* Sn2Ag2LaCa2 [No. 166]: r2SCAN g(EF) 0.37 per eV per atom
* AlZn3Cu4La2 [No. 115]: r2SCAN real part of the dielectric function at 633 nm -12, dielectric loss factor ε″ at 633 nm wavelength 13
* RhMgLiF6 [No. 102]: r2SCAN electron density-of-states effective mass 9.2 m_0, 300 K effective density of conduction-band states NC 7.1e+20 cm⁻³, energy distance from the lowest conduction band to the next 0.00 eV, hole eff. mass 29 m_0, hole DOS mass mdh 25 m_0, VB effective density of states at 300 K 3.1e+21 cm⁻³
* Sr2Ag3Ga2 [Cmcm]: r2SCAN formation enthalpy -0.32 eV atom⁻¹